formula & symmetry & case & method & result \\
\hline
hexagonal La$_2$O$_3$ & - & La 3d XPS peak, reference: fcc lanthanum, in space group 225 & r²SCAN & initial-state shift -3.74 eV \\
TiVO$_3$ & R$\bar{3}$ & - & r²SCAN & density 4.74 g cm⁻³; E$_{compound}$ − E$_{competing}$ phases -29 meV per atom; cohesive energy 6.56 eV per atom \\